Computed values

In2Ga2PAs3 in Pm, #6 by DFT (LDA) → calculated gap between filled and empty levels 0.022 eV
4H-SiC in P63mc, F on C's site next to vanadium (V, which isn't a vacancy) on Si's site by hybrid DFT (HSE06) → transition level above valence band (+3/+2) 0.30 eV, transition level below conduction band (+3/+2) 2.84 eV, transition level above valence band (+2/0) 1.55 eV, transition level below conduction band (+2/0) 1.59 eV, transition level above valence band (0/-1) 2.53 eV, transition level below conduction band (0/-1) 0.61 eV
P15S2 in Pc, #7 by r2SCAN+rVV10 → barrier to sliding 0.73 meV/Å²
Tl5Br2Cl3 in C2/m, #12 by r2SCAN + SOC → valence spin splitting 0.00 meV, valence spin splitting coefficient α 0.00 eV Å, conduction spin splitting 0.00 meV, conduction spin splitting coefficient α 0.00 eV Å
hexagonal HfB2(11-20)/ferroelectric orthorhombic HfO2(100) interface by r2SCAN+rVV10 (remark: this method failed a lab check: work of separation) → work of separation 2.49 J/m²
HfCo6P4 in P-6m2, #187 by DFT (r2SCAN) → mean interband ε2 from 800 to 2500 nm 28
KNaS in P4/nmm, #129 by mBEEF → electron effective mass 0.37 m_e
VMnCAs in P-3m1, #164 by DFT (r2SCAN) (remark: metallic, and in good metals electrons carry most of the heat) → bulk over shear modulus 1.58, longitudinal sound speed 6.48 km/s, transverse sound speed 3.80 km/s, mean sound speed 4.21 km/s, Debye temperature 550 K, minimum lattice thermal conductivity 1.5 W/(m K)
AgAu2AsS4 in I-42m, #121 by DFT (r2SCAN) → magnetic moment 0.00 μB/atom
orthorhombic CuGeO3 in Pmma, +0.5% biaxial strain in the (001) plane by r2SCAN+rVV10 (remark: not the ground state) → largest spin moment on one atom 0.688 μB
V2WCr in Immm by DFT (r2SCAN) → mean interband ε2 from 800 to 2500 nm 37
Ta7Mo, (100)-cut slab, ~9 Å slab cut parallel to {110} of the cubic parent structure, with Mn occupying the outermost Mo sites by DFT-PBEsol → mean distance to the nearest neighbour 2.667 Å, height between the outermost atoms 6.883 Å, distance from a replaced site to the nearest atom of the rest of the film 2.482 Å
Ba2MnScTe5 in Cmc2_1, #36 by r2SCAN+rVV10 → rms displacement along one axis at 0 K (Ba) 0.043 Å, rms displacement along one axis at 0 K (Mn) 0.053 Å, rms displacement along one axis at 0 K (Sc) 0.052 Å, rms displacement along one axis at 0 K (Te) 0.044 Å
chalcopyrite Ga2SbAs, at 300 kelvin by r2SCAN+rVV10 → median free path (heat carriers) 190 nm, median speed (heat carriers) 2.4 km/s, median lifetime (heat carriers) 75 ps
TlBa7(BO3)6 in R-3, #148 by DFT (r2SCAN) → plasma frequency 0.43 eV, rms Fermi velocity 0.49 ×10⁵ m/s, resistivity times mean free path 146 ×10⁻¹⁶ Ω m², lowest plasma frequency 0.27 eV, highest plasma frequency 0.49 eV, resistivity times mean free path along best axis 117 ×10⁻¹⁶ Ω m²
C16H12O10 in P-1, #2 by r2SCAN+rVV10 → energy above hull 159 meV/atom, cohesive energy 5.30 eV/atom, density 1.70 g/cm³